Calculated properties

Compound & Space group & Case & Method & Remark & Result \\
\hline
HfSeS & P21/m & at 300 K & r2SCAN+rVV10 & - & κ$_{lat}$ (a axis) 12 W/(m·K); lattice thermal conductivity κ$_{l}$ in the b direction 13 W/(m·K); κ$_{ph}$ ∥ c 2.0 W/(m·K) \\
MgGa2SnAs4 & I-42m & at 600 K & r2SCAN+rVV10 & - & κ$_{lat}$ 7.2 W/(m·K); κ$_{L}$ (isotopically pure) 7.2 W/(m·K); κ$_{lat}$ (grain size 100 nm) 3.8 W/(m·K); lattice thermal diffusivity α$_{L}$ 4.4 mm²/s; C$_{V}$ per unit volume 1.64 MJ/(m³ K); anharmonic phonon linewidth as a percentage of phonon frequency (weighted by heat capacity) 1.7 \\
In4GeS3 & I4/mmm & at 300 K & DFT (r2SCAN) & metallic, and in good metals electrons carry most of the heat; the lattice part leaves out scattering by electrons, so may be too high & κ$_{lat}$ (a axis) 1.9 W/(m·K); lattice thermal conductivity κ$_{l}$ in the b direction 1.9 W/(m·K); κ$_{ph}$ ∥ c 1.5 W/(m·K) \\
tetradymite (Bi$_{14}$Te$_{13}$S$_{8}$) & R-3 & at 300 K & r2SCAN+rVV10 & - & κ$_{lat}$ 1.2 W/(m·K); κ$_{L}$ (isotopically pure) 1.2 W/(m·K); κ$_{lat}$ (grain size 100 nm) 0.77 W/(m·K); lattice thermal diffusivity α$_{L}$ 0.92 mm²/s; C$_{V}$ per unit volume 1.27 MJ/(m³ K); anharmonic phonon linewidth as a percentage of phonon frequency (weighted by heat capacity) 4.0 \\
Nb$_{2}$C & P-3m1 & at 600 K & DFT (r2SCAN) & metallic, and in good metals electrons carry most of the heat; by r2SCAN, their part is 32 W/(m K) at 300 K; the lattice part leaves out scattering by electrons, so may be too high & κ$_{lat}$ (a axis) 88 W/(m·K); lattice thermal conductivity κ$_{l}$ in the b direction 88 W/(m·K); κ$_{ph}$ ∥ c 25 W/(m·K) \\
La3MnInS7 & P63 & at 300 K & DFT (r2SCAN) & - & κ$_{lat}$ 1.3 W/(m·K); κ$_{L}$ (isotopically pure) 1.4 W/(m·K); κ$_{lat}$ (grain size 100 nm) 0.97 W/(m·K); lattice thermal diffusivity α$_{L}$ 0.84 mm²/s; C$_{V}$ per unit volume 1.61 MJ/(m³ K); anharmonic phonon linewidth as a percentage of phonon frequency (weighted by heat capacity) 3.0 \\
Ti$_{2}$FeBa$_{4}$O$_{10}$ & Cmce & at 600 K & r2SCAN+U & - & κ$_{lat}$ (a axis) 1.4 W/(m·K); lattice thermal conductivity κ$_{l}$ in the b direction 0.97 W/(m·K); κ$_{ph}$ ∥ c 1.4 W/(m·K) \\
BaSc2(P2O7)2 & P-1 & at 300 K & DFT (r2SCAN) & - & κ$_{lat}$ (a axis) 2.5 W/(m·K); lattice thermal conductivity κ$_{l}$ in the b direction 2.2 W/(m·K); κ$_{ph}$ ∥ c 2.5 W/(m·K) \\